Simulation summary

Formula  Symmetry  Method  DOS at the Fermi level (SOC included) [per eV per atom]
Zr₆AuBi  Pm3̄  r²SCAN  0.63